Calculated properties

r2SCAN gives PdNiBa6 (space group P-31c) an electrons per atom (filled shells, Ba 5p) of 6.0, a band centre from the Fermi level (filled shells, Ba 5p) of -14.40 eV, an electrons per atom (filled shells, Ni 3d) of 9.2, a band centre from the Fermi level (filled shells, Ni 3d) of -1.41 eV, an electrons per atom (filled shells, Pd 4d) of 9.7 and a band centre from the Fermi level (filled shells, Pd 4d) of -2.88 eV.